Simulation summary

orthorhombic EuZrS3 (space group Pnma), at T = 600 K
functional: r²SCAN
lattice contribution to the thermal conductivity along a within one grain of size 100 nm: 1.1 W m-1 K-1
phonon thermal conductivity in the b direction inside one 100 nm grain: 0.99 W m-1 K-1
κL ∥ c (within one 100 nm grain): 0.92 W m-1 K-1

BaZnP2O7 (space group P-1), at 600 K
functional: r²SCAN
lattice contribution to the thermal conductivity along a within one grain of size 100 nm: 1.2 W m-1 K-1
phonon thermal conductivity in the b direction inside one 100 nm grain: 0.69 W m-1 K-1
κL ∥ c (within one 100 nm grain): 0.99 W m-1 K-1

Ca2Mo3O8 (space group P-1), at 300 K
functional: r²SCAN+U
lattice contribution to the thermal conductivity along a within one grain of size 100 nm: 4.8 W m-1 K-1
phonon thermal conductivity in the b direction inside one 100 nm grain: 6.8 W m-1 K-1
κL ∥ c (within one 100 nm grain): 4.2 W m-1 K-1

Sr2CdAs2 (space group Cmc21), at 600 K
functional: r²SCAN+rVV10
lattice contribution to the thermal conductivity along a within one grain of size 100 nm: 1.1 W m-1 K-1
phonon thermal conductivity in the b direction inside one 100 nm grain: 0.64 W m-1 K-1
κL ∥ c (within one 100 nm grain): 0.81 W m-1 K-1

monoclinic ZnPdScO4 (space group C2/c), at T = 300 K
functional: r²SCAN
lattice contribution to the thermal conductivity along a within one grain of size 100 nm: 10 W m-1 K-1
phonon thermal conductivity in the b direction inside one 100 nm grain: 8.2 W m-1 K-1
κL ∥ c (within one 100 nm grain): 8.3 W m-1 K-1

tetragonal ScRuSbO6 (space group P42nm), at T = 300 K
functional: r²SCAN
lattice contribution to the thermal conductivity along a within one grain of size 100 nm: 11 W m-1 K-1
phonon thermal conductivity in the b direction inside one 100 nm grain: 11 W m-1 K-1
κL ∥ c (within one 100 nm grain): 12 W m-1 K-1

Zn2Ni3O8 (space group C2/m), at 300 K
functional: r²SCAN+U
lattice contribution to the thermal conductivity along a within one grain of size 100 nm: 5.7 W m-1 K-1
phonon thermal conductivity in the b direction inside one 100 nm grain: 9.7 W m-1 K-1
κL ∥ c (within one 100 nm grain): 11 W m-1 K-1

monoclinic cerium orthoniobate, at T = 300 K
functional: r²SCAN+U
lattice contribution to the thermal conductivity along a within one grain of size 100 nm: 2.6 W m-1 K-1
phonon thermal conductivity in the b direction inside one 100 nm grain: 2.1 W m-1 K-1
κL ∥ c (within one 100 nm grain): 2.8 W m-1 K-1

VRhAs (space group Pnma), at 600 K
functional: r²SCAN
lattice contribution to the thermal conductivity along a within one grain of size 100 nm: 2.7 W m-1 K-1
phonon thermal conductivity in the b direction inside one 100 nm grain: 3.2 W m-1 K-1
κL ∥ c (within one 100 nm grain): 2.9 W m-1 K-1

Ba2ZnAs2 (space group Cmc21), at 600 K
functional: r²SCAN+rVV10
lattice contribution to the thermal conductivity along a within one grain of size 100 nm: 1.2 W m-1 K-1
phonon thermal conductivity in the b direction inside one 100 nm grain: 0.43 W m-1 K-1
κL ∥ c (within one 100 nm grain): 0.52 W m-1 K-1

ordered Hf0.5Zr0.5O2 (space group P21/c), at T = 600 K
functional: r²SCAN
lattice contribution to the thermal conductivity along a within one grain of size 100 nm: 5.0 W m-1 K-1
phonon thermal conductivity in the b direction inside one 100 nm grain: 4.5 W m-1 K-1
κL ∥ c (within one 100 nm grain): 5.5 W m-1 K-1

monoclinic Ca2HfSnN4 (space group P2/m), at T = 600 K
functional: r²SCAN
lattice contribution to the thermal conductivity along a within one grain of size 100 nm: 3.0 W m-1 K-1
phonon thermal conductivity in the b direction inside one 100 nm grain: 4.5 W m-1 K-1
κL ∥ c (within one 100 nm grain): 2.1 W m-1 K-1